First-principles data

CoRuIr [Imm2, No. 44] was studied in r2SCAN, where its unscreened intraband plasma energy equals 6.90 eV, its smallest principal value of unscreened ħω_p equals 6.55 eV, its plasmonic FOM (−Re ε/Im ε) at 633 nm equals 0.35, its total solar absorptance of an opaque surface equals 26 %, its visible light transmittance of a 10 nm film equals 8 % and its spectral width of the indefinite-permittivity range equals 0.00 eV.
Within r2SCAN, Ba3In8Sn3 [Immm, No. 71] is found to have an unscreened intraband plasma energy of 3.49 eV, a smallest principal value of unscreened ħω_p of 3.07 eV, a lowest-energy plasmon of 10.76 eV, a plasmonic FOM (−Re ε/Im ε) at 633 nm of 0.32, a total solar absorptance of an opaque surface of 32 % and a visible light transmittance of a 10 nm film of 19 %.
ScPd2Zn [Fm-3m] was studied in r2SCAN, where its unscreened intraband plasma energy equals 6.67 eV, its lowest-energy plasmon equals 11.95 eV, its plasmonic FOM (−Re ε/Im ε) at 633 nm equals 0.26, its total solar absorptance of an opaque surface equals 36 %, its visible light transmittance of a 10 nm film equals 46 % and its average interband ε₂ between 800 and 2500 nm equals 12.
Within r2SCAN, Ni4RuGa5 [P4/mmm, No. 123] is found to have an unscreened intraband plasma energy of 5.46 eV, a smallest principal value of unscreened ħω_p of 3.94 eV, a lowest-energy plasmon of 19.15 eV, a plasmonic FOM (−Re ε/Im ε) at 633 nm of 0.05, a total solar absorptance of an opaque surface of 41 % and a visible light transmittance of a 10 nm film of 35 %.
Ca2Rh2InSn3 [Cm, No. 8] was studied in r2SCAN, where its unscreened intraband plasma energy equals 4.30 eV, its smallest principal value of unscreened ħω_p equals 3.72 eV, its lowest-energy plasmon equals 12.99 eV, its total solar absorptance of an opaque surface equals 44 %, its visible light transmittance of a 10 nm film equals 33 % and its spectral width of the indefinite-permittivity range equals 0.00 eV.
Within r2SCAN, SrRh6GeSb3 [P-6m2] is found to have an unscreened intraband plasma energy of 3.17 eV, a smallest principal value of unscreened ħω_p of 3.06 eV, a lowest-energy plasmon of 17.71 eV, a total solar absorptance of an opaque surface of 47 %, a visible light transmittance of a 10 nm film of 22 % and a spectral width of the indefinite-permittivity range of 0.00 eV.
Within r2SCAN, ordered Mg0.5Zn2.5Ga [Immm, No. 71] is found to have an unscreened intraband plasma energy of 6.95 eV, a smallest principal value of unscreened ħω_p of 6.46 eV, a lowest-energy plasmon of 12.68 eV, a plasmonic FOM (−Re ε/Im ε) at 633 nm of 0.51, a total solar absorptance of an opaque surface of 25 % and a visible light transmittance of a 10 nm film of 13 %.
Within r2SCAN, V2CSe [P6_3/mmc, No. 194] is found to have an unscreened intraband plasma energy of 3.11 eV, a smallest principal value of unscreened ħω_p of 2.14 eV, a lowest-energy plasmon of 22.99 eV, a plasmonic FOM (−Re ε/Im ε) at 633 nm of 0.08, a total solar absorptance of an opaque surface of 44 % and a visible light transmittance of a 10 nm film of 35 %.
Within r2SCAN, Y3Rh2Ga9 [Immm, No. 71] is found to have an unscreened intraband plasma energy of 3.10 eV, a smallest principal value of unscreened ħω_p of 2.77 eV, a lowest-energy plasmon of 14.84 eV, a total solar absorptance of an opaque surface of 44 %, a visible light transmittance of a 10 nm film of 18 % and a spectral width of the indefinite-permittivity range of 0.00 eV.
Y2Ni3Si5 [Ibam] was studied in r2SCAN, where its unscreened intraband plasma energy equals 3.36 eV, its smallest principal value of unscreened ħω_p equals 2.69 eV, its lowest-energy plasmon equals 17.84 eV, its total solar absorptance of an opaque surface equals 45 %, its visible light transmittance of a 10 nm film equals 25 % and its spectral width of the indefinite-permittivity range equals 0.00 eV.
Within r2SCAN, Mg3Ga2Al [Ibam, No. 72] is found to have an unscreened intraband plasma energy of 5.50 eV, a smallest principal value of unscreened ħω_p of 3.93 eV, a lowest-energy plasmon of 13.10 eV, a plasmonic FOM (−Re ε/Im ε) at 633 nm of 0.10, a total solar absorptance of an opaque surface of 31 % and a visible light transmittance of a 10 nm film of 8 %.
HfPo [P63/mmc] was studied in r2SCAN, where its unscreened intraband plasma energy equals 2.95 eV, its smallest principal value of unscreened ħω_p equals 2.86 eV, its lowest-energy plasmon equals 18.27 eV, its total solar absorptance of an opaque surface equals 44 %, its visible light transmittance of a 10 nm film equals 21 % and its spectral width of the indefinite-permittivity range equals 0.00 eV.